{"formula": "B2 cobalt monoaluminide", "sg": "Pm-3m", "xc": "LDA", "unit-cell volume [Å³]": 21.82, "number of atoms in the cell": 2}
{"formula": "Cd3Sc3As3Se2S", "sg": "Cm", "xc": "r2SCAN", "cell volume V (Z = 2) [Å³]": 671.0, "volume per atom [Å³]": 27.96}
{"formula": "Li10Sc3TeBr17", "sg": "P2/m", "xc": "r2SCAN", "unit cell volume (62 atoms) [Å³]": 1542}
{"formula": "Ga2AlP3", "sg": "P3m1", "xc": "r2SCAN", "cell volume V (Z = 1) [Å³]": 122.2, "volume per atom [Å³]": 20.36}